* TeI4 in I41/amd: r²SCAN conventional cell volume (80 atoms) 3652 Å³
* AlIn3N4 in P3m1: PBE unit-cell volume 116.9 Å³, number of formula units Z 1, volume per atom 14.61 Å³
* CaZn2As2 in P4/nmm: r²SCAN cell volume V 204.3 Å³, number of atoms in the cell 10
* WMo3Te8 in Imm2: rev-vdW-DF2 volume of the conventional unit cell 609.0 Å³, number of formula units Z 2